melt-quenched amorphous SiLaAlOxNy (Si:La:Al = 67:19:14, O:N = 70:30) was studied in r2SCAN+rVV10 (remark: a learned potential made the glass), where its phonon entropy at room temperature equals 1.78 k_B per atom and its phonon zero-point energy equals 95.5 meV per atom.
Within r2SCAN+U, NaCr3O8 (C2/m, monoclinic) is found to have a heat capacity Cv at 50 K of 35 J/(mol K), a heat capacity Cv at 100 K of 94 J/(mol K), a heat capacity Cv at 200 K of 172 J/(mol K), a heat capacity Cv at 298 K of 215 J/(mol K), a heat capacity Cv at 600 K of 269 J/(mol K) and a heat capacity Cv at 1000 K of 287 J/(mol K).
FeCoSn2 (P2/m, monoclinic) was studied in r²SCAN, where its convex hull distance ΔE_hull equals 178 meV per atom, its cohesive energy Ec equals 3.91 eV/atom, its density of states at the Fermi level equals 0.38 per eV per atom, its unenhanced Sommerfeld coefficient γ equals 3.52 mJ/(mol K²), its mass per unit volume equals 8.26 g/cm^3 and its ΔHf (incl. SOC) equals 0.070 eV/atom.
SrYNiO4 (I4mm) was studied in r2SCAN+U, where its convex hull distance ΔE_hull equals 51 meV per atom, its density of states at the Fermi level equals 0.12 per eV per atom, its unenhanced Sommerfeld coefficient γ equals 2.03 mJ/(mol K²) and its mass per unit volume equals 5.85 g/cm^3.